Computed values

We ran HISS on manganese monogermanide (space group P6/mmm) (remark: doubtful) and found that its unit-cell volume is 114.6 Å³ and its number of formula units Z is 3.
When NbRuIrCo (space group Pmmm) is calculated with PET-OMat-S (machine-learned potential), the cell volume (4 atoms) is 56.33 Å³.
We ran rev-vdW-DF2 on Hg2I2ClF (space group Cm) and found that its unit-cell volume is 365.2 Å³ and its number of formula units Z is 2.
When ReZn (space group P-6m2) is calculated with DFT-PBEsol, the unit-cell volume is 199.6 Å³ and the number of atoms in the cell is 14.
We ran DFT-PBEsol on LiSb2 (space group Cmcm) and found that its unit-cell volume (Z = 4) is 282.1 Å³.
We ran DFT-PBEsol on SrTaCl7 (space group P21/m) and found that its cell volume V (18 atoms) is 442.0 Å³ and its volume per atom is 24.55 Å³.
When Cu3Sn2Pb (space group R32) is calculated with DFT-r2SCAN, the volume of the unit cell (hexagonal axes) is 695.4 Å³, the number of atoms in the cell is 36 and the volume per atom is 19.32 Å³.
We ran DFT-r2SCAN on Ba2CdO3 (space group Pnma) and found that its unit-cell volume (Z = 4) is 453.1 Å³ and its volume per atom is 18.88 Å³.
We ran DFT-r2SCAN on MnGa3As4 (space group P-43m) and found that its volume of the unit cell is 183.5 Å³ and its number of atoms in the cell is 8.
We ran DFT-r2SCAN on TiCu3Al2 (space group P63/mmc) and found that its unit cell volume is 161.8 Å³ and its number of formula units Z is 2.
When Ca(OH)2 (space group P21/c) is calculated with r²SCAN+rVV10, the cell volume is 186.0 Å³ and the number of atoms in the cell is 20.
When Be2SnSiAs4 (space group I-4) is calculated with DFT-r2SCAN, the cell volume is 329.4 Å³, the number of formula units Z is 2 and the volume per atom is 20.59 Å³.
When CaBiF5 (space group C2/c) is calculated with SOGGA, the conventional cell volume is 373.6 Å³, the number of atoms in the cell is 28 and the volume per atom is 13.34 Å³.
We ran SevenNet-l3i5 (machine-learned potential) on Zr2HgAl (space group P4/mmm) and found that its cell volume (4 atoms) is 81.90 Å³ and its volume per atom is 20.47 Å³.
When Hf2MoRe (space group Fm-3m) is calculated with DFT-r2SCAN, the volume of the conventional unit cell is 283.4 Å³ and the number of atoms in the cell is 16.
We ran r²SCAN+rVV10 on K3Ca2SnCl9 (space group P-3m1) and found that its cell volume (Z = 1) is 471.9 Å³.
When SrW3 (space group Cmcm) is calculated with DFT-r2SCAN, the cell volume is 4243 Å³ and the number of formula units Z is 40.
When ordered ZnGeP1.5As0.5 (space group C2) is calculated with DFT-HSE06, the unit cell volume (16 atoms) is 331.0 Å³.
When BaAgN (space group C2/c) is calculated with DFT-PBEsol, the cell volume is 790.5 Å³ and the number of atoms in the cell is 36.
We ran MACE-MPA-0 (machine-learned potential) on Ni2AuSn (space group Pm-3m) and found that its unit cell volume (16 atoms) is 237.7 Å³.
We ran r²SCAN+U on HfTi3O5 (space group P-1) and found that its unit cell volume is 219.4 Å³ and its number of formula units Z is 2.
We ran DFT-PBEsol on InAl (space group Cmmm) and found that its volume of the unit cell is 86.20 Å³, its number of formula units Z is 2 and its volume per atom is 21.55 Å³.
We ran vdW-DF on B2AlSb3 (space group Imm2) and found that its unit cell volume is 277.1 Å³ and its number of atoms in the cell is 12.
We ran PBE+D3(BJ) on ZrSSe (space group P3m1) and found that its conventional cell volume (Z = 1) is 69.26 Å³.